compound; space group; system; functional; electronic specific heat coefficient [mJ/(mol K²)]
Ru3Co2; I4/mmm; +1.2% uniaxial strain along [001]; PBEsol+DMFT; 28.790